Calculated properties

Ag2FeO4Sc in P-3m1, at 300 kelvin by r2SCAN+U => upper cut-off frequency enclosing 50% of the integrated spectral thermal conductivity κ(ω) 88 cm-1, upper cut-off frequency enclosing 90% of the integrated spectral thermal conductivity κ(ω) 250 cm-1
CrRbSe2 in R3m, at 300 kelvin by r2SCAN => upper cut-off frequency enclosing 50% of the integrated spectral thermal conductivity κ(ω) 61 cm-1, upper cut-off frequency enclosing 90% of the integrated spectral thermal conductivity κ(ω) 130 cm-1
L10 FePd in P4/mmm, at 600 K by r2SCAN => upper cut-off frequency enclosing 50% of the integrated spectral thermal conductivity κ(ω) 92 cm-1, upper cut-off frequency enclosing 90% of the integrated spectral thermal conductivity κ(ω) 177 cm-1
Ba2MnO4 in I4/mmm, at 300 K by r2SCAN+U => upper cut-off frequency enclosing 50% of the integrated spectral thermal conductivity κ(ω) 70 cm-1, upper cut-off frequency enclosing 90% of the integrated spectral thermal conductivity κ(ω) 293 cm-1
FeO6SbTi in P42nm, at 300 kelvin by r2SCAN+U => upper cut-off frequency enclosing 50% of the integrated spectral thermal conductivity κ(ω) 87 cm-1, upper cut-off frequency enclosing 90% of the integrated spectral thermal conductivity κ(ω) 222 cm-1
YSF in R-3m, at 600 K by r2SCAN => upper cut-off frequency enclosing 50% of the integrated spectral thermal conductivity κ(ω) 65 cm-1, upper cut-off frequency enclosing 90% of the integrated spectral thermal conductivity κ(ω) 174 cm-1
Cu2HfSSeTe in C2/m, at 300 kelvin by r2SCAN => upper cut-off frequency enclosing 50% of the integrated spectral thermal conductivity κ(ω) 30 cm-1, upper cut-off frequency enclosing 90% of the integrated spectral thermal conductivity κ(ω) 71 cm-1
Ag2CuPTe4 in I-4, at 300 kelvin by r2SCAN+rVV10 => upper cut-off frequency enclosing 50% of the integrated spectral thermal conductivity κ(ω) 27 cm-1, upper cut-off frequency enclosing 90% of the integrated spectral thermal conductivity κ(ω) 90 cm-1
TiNiSi-type CoMnSi, at 600 kelvin by r2SCAN => upper cut-off frequency enclosing 50% of the integrated spectral thermal conductivity κ(ω) 93 cm-1, upper cut-off frequency enclosing 90% of the integrated spectral thermal conductivity κ(ω) 181 cm-1
beryllium telluride in R-3m, at 300 kelvin by r2SCAN+rVV10 => upper cut-off frequency enclosing 50% of the integrated spectral thermal conductivity κ(ω) 57 cm-1, upper cut-off frequency enclosing 90% of the integrated spectral thermal conductivity κ(ω) 104 cm-1
Ba4NiO8Sb in Cmmm, at 300 kelvin by r2SCAN+U => upper cut-off frequency enclosing 50% of the integrated spectral thermal conductivity κ(ω) 52 cm-1, upper cut-off frequency enclosing 90% of the integrated spectral thermal conductivity κ(ω) 179 cm-1
orthorhombic dimolybdenum carbide, at 300 kelvin by r2SCAN => upper cut-off frequency enclosing 50% of the integrated spectral thermal conductivity κ(ω) 104 cm-1, upper cut-off frequency enclosing 90% of the integrated spectral thermal conductivity κ(ω) 205 cm-1